Computed values

| formula | space group | theory | remark | ΔHf [eV per atom] | lab value |
|---|---|---|---|---|---|
| Ac3Ga5SnO14 | P321 | r2SCAN | - | -2.66 | - |
| Y3InN | Pm-3m | BEEF-vdW | - | -1.01 | - |
| C4H8Cl2NpO3 | C2/c | r²SCAN+rVV10 | - | -0.89 | - |
| Sc3Ir5Si2 | P4/mbm | r2SCAN | - | -1.05 | - |
| Zr5Bi3S | P63/mcm | r2SCAN | - | -0.77 | - |
| Y8ZnTe4S3 | R-3m | r²SCAN+rVV10 | - | -1.70 | - |
| ordered AlAs0.2P0.8 | I-4 | HSE06 | - | -0.71 | - |
| CaZn2Ga4 | I4/mmm | HSE06 | - | -0.19 | - |
| A15 V3Sn | Pm-3n | r²SCAN+rVV10, corrected for spin-orbit coupling | - | -0.16 | formation enthalpy = -66.9 kJ/mol, or -0.173 eV/atom (cubic, 298 K) |
| Y2PtAg | P4/mmm | TM | - | -0.68 | - |
| Sr2Co2CuO5 | Amm2 | PBEsol | doubtful | -1.62 | - |
| Y3AlGe2 | Pnma | r2SCAN | - | -0.81 | - |
| ordered Ta2.5Nb0.5Ru2 | C2/m | r2SCAN | - | -0.34 | - |
| OsBrCl6 | C2/c | r²SCAN+rVV10 | - | -0.50 | - |
| La2PdCu | Amm2 | r2SCAN | - | -0.49 | - |
| Rb4HgBr7 | C2/m | r²SCAN+rVV10 | - | -1.41 | - |
| ordered Y3Sc0.5In0.5N4 | P2/m | WC | doubtful: it includes the strain energy of another functional's geometry | -1.64 | - |
| MnCo4Ga3 | Pmmm | r2SCAN | - | -0.20 | - |
| YRh4ZnGa2 | P4/mmm | r2SCAN | - | -0.76 | - |
| CaBePH | P3m1 | HSE06 | - | -0.85 | - |
| MgSn2O5 | Cmcm | HSE06 | - | -1.93 | - |
| MnBe5Te6 | Cm | r2SCAN | - | -0.46 | - |
| Nb6IrAu | Pm-3 | LDA | doubtful: it includes the strain energy of another functional's geometry | -0.26 | - |
| CuAsSe | P-3m1 | r2SCAN | - | -0.11 | - |
| PbSe2 | Pa-3 | HSE06 | doubtful: it includes the strain energy of another functional's geometry | -0.36 | - |
| AgScS2 | I-42d | PET-MAD-S 1.6 (machine-learned potential) | - | -1.32 | - |
| BaLi2AgZn | I4mm | r²SCAN+D3(BJ)+SOC | - | -0.11 | - |
| silver(I) fluoride | P63/mcm | r2SCAN | - | -1.10 | AgF (NaCl type, Fm-3m): formation enthalpy = -48.5 kcal/mol (298 K) |
| BaCuN | C2/c | r2SCAN | - | -0.49 | - |
| Ba3IrO6 | C2/m | r2SCAN | - | -2.23 | - |
| CuAl3P2Se2 | P-4m2 | r2SCAN | - | -0.75 | - |
| Sr2Ca(PO4)2 | R-3m | r2SCAN | - | -3.14 | - |